Cu$_{2}$Al (space group #63) by r2SCAN meta-GGA -> elastic constant (C44) 29.9 GPa, elastic constant (C55) 91.9 GPa, elastic constant (C66) 86.4 GPa
Mn$_{2}$O$_{2}$Se (space group #139) by r2SCAN meta-GGA -> elastic constant (C11) 276 GPa, elastic constant (C12) 111 GPa, elastic constant (C13) 46.6 GPa, elastic constant (C33) 143 GPa, elastic constant (C44) 26.5 GPa, elastic constant (C66) 70.3 GPa
C$_{34}$H$_{28}$CaN$_{2}$O$_{8}$P$_{2}$ (space group #5) by r2SCAN+rVV10 -> elastic constant (C44) 6.3 GPa, elastic constant (C55) 9.7 GPa, elastic constant (C66) 5.8 GPa, elastic constant (C15) -1.3 GPa, elastic constant (C25) 3.7 GPa, elastic constant (C35) -14.3 GPa
NiAuZn$_{2}$ (space group #123) by r2SCAN meta-GGA -> elastic constant (C11) 158 GPa, elastic constant (C12) 151 GPa, elastic constant (C13) 147 GPa, elastic constant (C33) 153 GPa, elastic constant (C44) 74.8 GPa, elastic constant (C66) 79.5 GPa
MgMnP$_{2}$O$_{7}$ (space group #2) by r2SCAN+U -> elastic constant (C11) 212 GPa, elastic constant (C12) 64.1 GPa, elastic constant (C13) 41.1 GPa, elastic constant (C22) 131 GPa, elastic constant (C23) 12.4 GPa, elastic constant (C33) 104 GPa
Ba$_{4}$Si$_{2}$Te$_{5}$Se$_{3}$ (space group #1) by r2SCAN+rVV10 -> elastic constant (C44) 20.1 GPa, elastic constant (C55) 17.8 GPa, elastic constant (C66) 10.8 GPa, elastic constant (C14) -0.5 GPa, elastic constant (C15) 1.2 GPa, elastic constant (C16) -1.4 GPa
Ni$_{5}$AlSe$_{8}$ (space group #216) by r2SCAN meta-GGA -> elastic constant (C11) 113 GPa, elastic constant (C12) 66.5 GPa, elastic constant (C44) 45.2 GPa
BaSrGe3 (space group Cmcm) by r2SCAN meta-GGA -> elastic constant (C11) 80.0 GPa, elastic constant (C12) 30.2 GPa, elastic constant (C13) 29.8 GPa, elastic constant (C22) 36.2 GPa, elastic constant (C23) 29.3 GPa, elastic constant (C33) 76.2 GPa